DFT results

Al3 Pd1 Rh2 (P4/mmm, #123) by PBEsol -> lowest zone-center optical phonon frequency (negative if imaginary) 94.04 cm^-1, ρab (phonon-limited, 300 K) 13.16 μΩ·cm, c-axis resistivity due to electron-phonon scattering at 300 K 6.673 μΩ·cm, λep 0.298, mean free path of electrons at 300 K 21.00 nm
Ti2W (I4/mmm), -3% biaxial strain in the (001) plane by EAM (force field) (remark: doubtful: it relaxed to a cell whose proportions differ from the given one's by over 8%) -> lowest zone-center optical phonon frequency (negative if imaginary) 157.3 cm^-1
Cd1 Mg3 O4 (P-6m2, #187) by AM05 -> lowest zone-center optical phonon frequency (negative if imaginary) 115.7 cm^-1
As1 N1 O1 (Cc, #9), at the lattice parameters of PNO by r²SCAN -> lowest zone-center optical phonon frequency (negative if imaginary) 228.1 cm^-1
Ag4 K1 Rb3 Se4 (I4mm, #107), applied [001]–[110] shear of +5.4% by r²SCAN -> lowest zone-center optical phonon frequency (negative if imaginary) 29.55 cm^-1
MoNi (Pmma), +2.25% shear strain between [001] and [100] by HSE06 -> lowest zone-center optical phonon frequency (negative if imaginary) 51.13 cm^-1
Ba1 Hg3 La2 (P4/mmm, #123), at the lattice parameters of CaLa2Hg3 by HSE06 -> lowest zone-center optical phonon frequency (negative if imaginary) 45.46 cm^-1
Ga1 In1 V10 (C2/m, #12), under biaxial strain of +2% in the (100) plane by PET-OMAD-S (machine-learned potential) -> lowest zone-center optical phonon frequency (negative if imaginary) 61.88 cm^-1
Nb1 Pt2 Ta1 (C2/m, #12), under biaxial strain of +2.4% in the (001) plane by r²SCAN -> lowest zone-center optical phonon frequency (negative if imaginary) 51.30 cm^-1
Lu1 O6 Sb1 Sn1 (P312, #149) by r²SCAN -> lowest zone-center optical phonon frequency (negative if imaginary) 123.8 cm^-1, one-third of the trace of the high-frequency dielectric tensor 3.777, mean long-wavelength refractive index 1.944, birefringence (ne − no) -0.112
Ag2 Al1 Sc3 (P-3m1, #164) by PET-OMAD-S (machine-learned potential) -> lowest zone-center optical phonon frequency (negative if imaginary) 63.69 cm^-1
BeMg3TeS3 (R3m) by GAM -> lowest zone-center optical phonon frequency (negative if imaginary) 107.3 cm^-1, one-third of the trace of the high-frequency dielectric tensor 4.539, mean long-wavelength refractive index 2.131
HfS2 (R-3m) by r2SCAN+rVV10 -> lowest zone-center optical phonon frequency (negative if imaginary) 156.3 cm^-1
Al3 Co1 Ru2 Ti3 (P-62m, #189) by MACE-MPA-0 (machine-learned potential) -> lowest zone-center optical phonon frequency (negative if imaginary) 93.45 cm^-1
P1 Pt5 Zn1 (P4/mmm, #123) by HSEsol -> lowest zone-center optical phonon frequency (negative if imaginary) 65.68 cm^-1
Bi2 Sc3 (R-3m, #166) by r²SCAN -> lowest zone-center optical phonon frequency (negative if imaginary) 39.01 cm^-1
CsIrTe2 (P63/mmc) by optB88-vdW -> lowest zone-center optical phonon frequency (negative if imaginary) 26.15 cm^-1
TaMo2CrO6 (R3) by PBEsol (remark: doubtful) -> lowest zone-center optical phonon frequency (negative if imaginary) 172.9 cm^-1
Cd3 Se2 Te1 (Imm2, #44) by r²SCAN -> lowest zone-center optical phonon frequency (negative if imaginary) 37.88 cm^-1
B2 C2 Mg1 (I4/mcm, #140) by PBEsol -> lowest zone-center optical phonon frequency (negative if imaginary) 77.19 cm^-1
Pd2 Sr1 Zr1 (P4/mmm, #123) by PBEsol -> lowest zone-center optical phonon frequency (negative if imaginary) 66.04 cm^-1
Cd1 Pb3 S2 Se2 (Pmm2, #25) by r²SCAN -> lowest zone-center optical phonon frequency (negative if imaginary) -40.16 cm^-1
Hf1 Mo1 Sn1 (I4mm, #107) by PBEsol -> lowest zone-center optical phonon frequency (negative if imaginary) 151.8 cm^-1
Ba2 O6 Sc1 Ta1 (Amm2, #38) by r²SCAN -> lowest zone-center optical phonon frequency (negative if imaginary) 90.85 cm^-1, average κL at 300 K 5.874 W/(m K), average κL at 300 K (isotopically pure) 5.888 W/(m K)